Simulation summary

Within PET-OMat-S (machine-learned potential), a neutral La vacancy (site 2 of 2) in La2PbSnO6 in R3 (40-atom cell, from the pure elements) is found to have an E_form of 9.35 eV.